First-principles data

## SnAu$_{3}$Ca$_{2}$ [Pmm2, No. 25]
r2SCAN meta-GGA results
electronic density of states at the Fermi level N(E$_{F}$): 0.38 per eV per atom

## AgCu$_{5}$ [P2/m, No. 10]
EAM (force field) results
largest normal-mode wavenumber at the simulation cell's Brillouin-zone center: 244.6 cm-1

## AgP$_{3}$Se$_{6}$ [C2, No. 5]
r²SCAN+rVV10 results
modulus of elasticity in shear: 11.5 GPa
tensile modulus: 29.9 GPa
Poisson ratio: 0.30
theoretical density: 4.69 g/cm3
bulk modulus under hydrostatic loading: 22.2 GPa
Ranganathan–Ostoja-Starzewski anisotropy index: 2.2

## SnSb [Cmcm, No. 63]
r²SCAN+rVV10 results
L* value: 87
a*: 1
b* coordinate in CIELAB colour space: -2
C*$_{ab}$: 3